{"compound": "monoclinic AsTe3Th3", "space_group": "No. 11", "method": "r2SCAN+rVV10", "cell volume V (Z = 2) [Å³]": 464.2, "volume per atom [Å³]": 33.16}
{"compound": "monoclinic B3Fe", "space_group": "No. 11", "method": "r2SCAN", "cell volume [Å³]": 58.08, "number of formula units Z": 2}
{"compound": "Fe2PtPdNi8", "space_group": "Pm", "method": "PET-OMat-S (machine-learned potential)", "unit cell volume (Z = 1) [Å³]": 141.8, "volume per atom [Å³]": 11.82}
{"compound": "wurtzite CdS", "space_group": "P63mc", "method": "PET-OMAD-S+D3(BJ) (machine-learned potential)", "unit cell volume [Å³]": 96.16, "number of atoms in the cell": 4}
{"compound": "rhombohedral AsF6Li", "space_group": "No. 148", "method": "PBEsol", "remark": "doubtful: two programs disagree under PBEsol", "unit-cell volume (hexagonal axes) [Å³]": 294.0, "number of atoms in the cell": 24, "volume per atom [Å³]": 12.25}
{"compound": "tetragonal ordered BaZr0.5Ti0.5O3", "space_group": "No. 123", "method": "PBEsol+D3(BJ)", "unit cell volume (10 atoms) [Å³]": 132.9}
{"compound": "tetragonal LiPS4Zn", "space_group": "No. 82", "method": "r2SCAN+rVV10", "conventional cell volume [Å³]": 292.3, "number of atoms in the cell": 14}
{"compound": "RbMg2Hg2As3", "space_group": "Pmmm", "method": "PET-MAD-S 1.6 (machine-learned potential)", "unit cell volume [Å³]": 210.5, "number of formula units Z": 1}
{"compound": "CaPbTi2O5Te", "space_group": "Amm2", "method": "r2SCAN", "cell volume V [Å³]": 344.0, "number of formula units Z": 2, "volume per atom [Å³]": 17.20}
{"compound": "orthorhombic ordered Mg0.5Zn0.5O", "space_group": "No. 59", "method": "PBEsol", "conventional cell volume (8 atoms) [Å³]": 76.37, "volume per atom [Å³]": 9.547}
{"compound": "orthorhombic Ba8Pt5", "space_group": "No. 38", "method": "r2SCAN", "unit-cell volume [Å³]": 911.6, "number of atoms in the cell": 26, "volume per atom [Å³]": 35.06}
{"compound": "HfZr2S5Te", "space_group": "P1", "method": "HSE06+D3", "conventional cell volume [Å³]": 224.4, "number of atoms in the cell": 9, "volume per atom [Å³]": 24.93}
{"compound": "monoclinic ordered AlAs0.3P0.5Sb0.2", "space_group": "No. 6", "method": "PBEsol", "volume of the unit cell [Å³]": 360.9, "number of atoms in the cell": 20}
{"compound": "anti-Ruddlesden–Popper Bi2Ca4O", "method": "PBEsol+D3(BJ)", "unit cell volume (14 atoms) [Å³]": 345.9, "volume per atom [Å³]": 24.71}
{"compound": "RbAg3S2", "space_group": "C2/m", "method": "PBEsol", "unit cell volume [Å³]": 530.5, "number of formula units Z": 4}
{"compound": "tetragonal InScZr", "space_group": "No. 107", "method": "MACE-MPA-0 (machine-learned potential)", "remark": "doubtful: it relaxed to a cell whose proportions differ from the given one's by over 8%", "volume of the unit cell [Å³]": 136.6, "number of atoms in the cell": 6}